Simulation summary

Calculations on C3Si [P3m1] with GFN1-xTB (tight binding) yield a conventional cell volume (12 atoms) of 99.06 Å³ and a volume per atom of 8.255 Å³.
With r2SCAN+rVV10, we obtain for KOsCl2F6 [Pmmn] a unit-cell volume (Z = 2) of 427.4 Å³.
Calculations on tiemannite (HgSe) with LDA yield a unit cell volume (Z = 4) of 223.7 Å³.
Calculations on Co2MoTi [Cmmm] with GGA-PBEsol yield a unit cell volume of 100.1 Å³ and a number of atoms in the cell of 8.
With r²SCAN, we obtain for V2Nb2Ti3N7 [R3m] a cell volume V (hexagonal axes, Z = 3) of 404.1 Å³.
With r²SCAN, we obtain for rock-salt YN a volume of the unit cell (8 atoms) of 117.4 Å³.
With r2SCAN+rVV10, we obtain for AgErCaTe3 [P2_1/m] a conventional cell volume (Z = 2) of 350.9 Å³ and a volume per atom of 29.24 Å³.
With r²SCAN, we obtain for InMg2 [P-62m] a cell volume (9 atoms) of 202.8 Å³ and a volume per atom of 22.53 Å³.
Calculations on ZnSr4Si3 [Pmm2] with N12 yield a cell volume of 217.4 Å³ and a number of atoms in the cell of 8.
With optB88-vdW, we obtain for hexagonal SnTi3 a conventional cell volume of 143.7 Å³ and a number of atoms in the cell of 8.
Calculations on Ni2MoHg [P4/mmm] with SG4 yield a unit-cell volume of 55.50 Å³ and a number of formula units Z of 1.
Calculations on Mg2CaAsP [Pnma] with r²SCAN yield a unit cell volume (Z = 4) of 457.4 Å³.
Calculations on LaHBr2 [P6_3/mmc] with HSE06+D3(BJ) yield a unit cell volume (Z = 2) of 193.0 Å³ and a volume per atom of 24.13 Å³.
Calculations on Pd9Fe3Dy2P7 [Pm] with GGA-PBE yield a unit cell volume (Z = 1) of 320.0 Å³.
Calculations on GaCoTaLi [F-43m] with r²SCAN yield a unit cell volume of 202.4 Å³ and a number of atoms in the cell of 16.
Calculations on NbTaSi [Fmmm] with optB88-vdW yield a cell volume V (24 atoms) of 392.8 Å³.
With r²SCAN, we obtain for Ni2CoVSi5 [Imm2] a cell volume (18 atoms) of 233.0 Å³.
Calculations on Cu [Cmcm] with EAM (force field) yield a unit cell volume (4 atoms) of 49.55 Å³.
With GGA-PBEsol, we obtain for Pt8Ge [I4/mmm] a volume of the unit cell of 269.5 Å³ and a number of formula units Z of 2.
Calculations on ilmenite-type LiTaO3 [R-3] with r2SCAN+rVV10 yield a unit cell volume (hexagonal axes) of 330.0 Å³, a number of atoms in the cell of 30 and a volume per atom of 11.00 Å³.
Calculations on BaHfV2O8 [P-3m1] with BEEF-vdW yield a volume of the unit cell (Z = 1) of 206.6 Å³.
Calculations on Ru6NbTa3La2 [I4mm] with GGA-PBEsol yield a cell volume V of 420.9 Å³ and a number of formula units Z of 2.
Calculations on ordered Ta0.5Nb0.5C [P4/mmm] with GGA-PBEsol yield a unit cell volume of 43.85 Å³ and a number of atoms in the cell of 4.
With PET-OMAD-S (machine-learned potential), we obtain for In2AlPAs2 [I-4m2] a unit cell volume of 304.9 Å³ and a number of atoms in the cell of 12.